At the DFT (r2SCAN) level, Hg₂Ta₂O₇ in P3₁21 shows a unit cell volume of 865.9 Å³ and a number of formula units Z of 6.